tetragonal AgAlMg$_2$Te$_4$ (I-42m, #121), neutral Al vacancy, Al-rich / r2SCAN+rVV10 / formation enthalpy 3.76 eV
trigonal Pd$_2$Se$_3$Tl (P-3m1, #164), neutral Pd vacancy, site 3e at 0.5 0 0, Pd-rich / DFT-r2SCAN / formation enthalpy 1.88 eV
V13Cr3 (Amm2), neutral H interstitial, 32-atom cell, Cr-rich / DFT (LDA) (remark: doubtful: it includes the strain energy of another functional's geometry) / formation enthalpy -0.88 eV
antiperovskite Mn$_3$NPd (Pm-3m, #221), neutral Pd vacancy, Pd-rich / DFT-r2SCAN / formation enthalpy 2.18 eV